Computed values

| Formula | Space group | System | Theory | Remark | Result | experiment |
|---|---|---|---|---|---|---|
| orthorhombic IrVO4 | Cmcm | - | r2SCAN+U | - | density 6.88 g/cm³ | - |
| amorphous 84.4GeO2-10.4Ga2O3-5.2Ta2O5 (mol%) | - | - | r2SCAN+rVV10 | a learned potential made the glass | density 4.221 g/cm³; Young's modulus 49.369 GPa; mean coordination of the cations 4.227; mean bond length 1.793 Å; formation energy -1.862 eV/atom | - |
| a-Y0.63Sc0.21Zr0.09Hf0.07O1.053N0.351 | - | - | r2SCAN+rVV10 | a learned potential made the glass | density 5.21 g/cm³ | - |
| orthorhombic RhVS4 | Pnma | - | r2SCAN+rVV10 | - | density 4.61 g/cm³; cohesive energy 4.61 eV/atom | - |
| a-As16Te58Se26 | - | - | r2SCAN+rVV10 | - | density 5.280 g/cm³; Young's modulus 17.491 GPa; mean coordination 2.310; mean bond length 2.662 Å; formation energy 0.078 eV/atom | - |
| a-Al0.56Si0.26Hf0.18O0.688N0.688 | - | - | r2SCAN+rVV10 | a learned potential made the glass | density 4.57 g/cm³ | - |
| cubic HfZrIr6B | F-43m | +1.5% biaxial strain parallel to (001) | r2SCAN | - | density 17.82 g/cm³; mean distance to the nearest neighbour 2.259 Å; shortest distance from Hf to its first shell of neighbours 2.857 Å; longest distance from Hf to its first shell of neighbours 2.896 Å; strain normal to the (001) plane -1.209 % | - |
| monoclinic Sr11YTi8O28 | Cm | - | r2SCAN+rVV10 | - | density 5.11 g/cm³; energy above competing phases 14 meV/atom; cohesive energy 6.48 eV/atom; states at Fermi level 0.07 per eV per atom | - |
| orthorhombic Au5Al6O12 | Amm2 | - | r2SCAN | - | density 8.74 g/cm³; energy above competing phases 48 meV/atom; cohesive energy 5.30 eV/atom | - |
| tetragonal CoGaAl | P4_2/mmc | - | r2SCAN | - | density 5.928 g/cm³; mean distance to the nearest neighbour 2.424 Å; lattice constant a 4.080 Å; lattice constant c 5.238 Å; mean distance from the Co site to its 10 nearest neighbours 2.463 Å | - |
| rhombohedral Ir3OsSb3Te2S3 | R3 | - | r2SCAN+rVV10 | - | density 10.52 g/cm³; energy above competing phases 100 meV/atom; cohesive energy 4.88 eV/atom | - |
| rock-salt CaSe | Fm-3m | - | r2SCAN+rVV10 | - | density 3.83 g/cm³; cohesive energy 4.79 eV/atom | density 3.8 g/cm³, cohesive energy 185 kcal/mol (six-coordinate structure) |
| cubic AlTa3N4 | Pm-3m | - | r2SCAN | - | density 12.57 g/cm³; energy above competing phases 570 meV/atom; cohesive energy 6.68 eV/atom; states at Fermi level 0.44 per eV per atom | - |
| amorphous Si0.84Ti0.1Y0.06OxNy (N/(N+O) = 0.28) | - | - | a learned potential | - | density 2.757 g/cm³; number density 74.972 atoms/nm³; mean coordination of the cations 4.195 | - |
| Mo2O6·H2O | Cm | - | r2SCAN | - | density 3.66 g/cm³; energy above competing phases 16 meV/atom; cohesive energy 5.03 eV/atom | - |
| monoclinic FeO3 | C2/m | - | r2SCAN+U+rVV10 | - | density 3.20 g/cm³ | - |
| Ni3Ir13 | Amm2 | - | r2SCAN | - | density 20.27 g/cm³; energy above competing phases 80 meV/atom; cohesive energy 6.59 eV/atom; states at Fermi level 1.09 per eV per atom | - |
| hexagonal BaSrNi2O6 | P-6m2 | spin polarization neglected | r2SCAN | - | density 5.78 g/cm³; cohesive energy 4.95 eV/atom | - |
| Co67Hf20Nb13 amorphous alloy | - | - | r2SCAN | a learned potential made the glass | density 10.580 g/cm³; mean coordination 12.3; mean bond length 2.688 Å; formation energy -0.037 eV/atom | - |
| tetragonal Zr3Ta14Mn13 | P4/mmm | - | r2SCAN | - | density 12.86 g/cm³; energy above competing phases 23 meV/atom; cohesive energy 5.77 eV/atom; states at Fermi level 0.37 per eV per atom | - |
| tetragonal Ta17Se3S4 | P4/nmm | - | r2SCAN+rVV10 | - | density 13.40 g/cm³; energy above competing phases 27 meV/atom; cohesive energy 7.31 eV/atom; states at Fermi level 0.61 per eV per atom | - |
| monoclinic Ni5Si3 | C2/c | - | r2SCAN | - | density 7.03 g/cm³; energy above competing phases 26 meV/atom; cohesive energy 5.13 eV/atom; states at Fermi level 0.49 per eV per atom | - |
| orthorhombic BaYAgSe3 | Cmcm | - | r2SCAN+rVV10 | - | density 5.92 g/cm³; energy above competing phases -22 meV/atom; cohesive energy 4.79 eV/atom | - |
| trigonal Tl2SnSb2Se6 | P-31m | spin polarization neglected | r2SCAN+rVV10 | - | density 6.38 g/cm³; cohesive energy 3.06 eV/atom; states at Fermi level 0.111 per eV per atom | - |
| tetragonal BaSrZnTeO6 | P4_2/nnm | - | r2SCAN+rVV10 | - | density 6.62 g/cm³; energy above competing phases 9 meV/atom; cohesive energy 4.84 eV/atom | - |
| monoclinic LiMg7GeV15O32 | Cm | - | r2SCAN+U | - | density 4.26 g/cm³; energy above competing phases 11 meV/atom | - |
| rhombohedral calcium hafnate | R-3c | - | r2SCAN | - | density 6.85 g/cm³ | - |
| amorphous 52.5HfO2-25Al2O3-22.5ZrO2 (mol%) | - | - | r2SCAN+rVV10 | a learned potential made the glass | density 6.667 g/cm³; Young's modulus 148.076 GPa; mean coordination of the cations 5.791; mean bond length 2.022 Å; formation energy -3.532 eV/atom | - |
| tetragonal KBaBi2O6 | I-42m | - | r2SCAN | - | density 7.37 g/cm³; energy above competing phases -4 meV/atom; cohesive energy 4.11 eV/atom; states at Fermi level 0.07 per eV per atom | - |
| a-Ge35As30Se35 | - | - | r2SCAN+rVV10 | a learned potential made the glass | density 4.696 g/cm³; Young's modulus 30.543 GPa; mean coordination 2.993; mean bond length 2.450 Å; formation energy -0.049 eV/atom | - |
| orthorhombic MoIrSi | Pnma | - | r2SCAN | - | density 12.35 g/cm³; energy above competing phases -35 meV/atom; cohesive energy 6.37 eV/atom; states at Fermi level 0.27 per eV per atom | - |
| amorphous Ni50B30W20 | - | - | r2SCAN | a learned potential made the glass | density 11.3 g/cm³ | - |